{"formula": "orthorhombic BaCrN3", "sg": "Cmcm", "xc": "hybrid DFT (HSE06)", "computed E_gap [eV]": 0.00}
{"formula": "monoclinic CaTl2I4", "sg": "C2/m", "xc": "HISS", "computed E_gap [eV]": 3.35}